Calculated properties

Task: estimate the DD-r2SCANH result for TaBa2NO3 (Cmcm, No. 63).
Answer: calculated smallest valence-to-conduction band gap at the same k-point 2.540 eV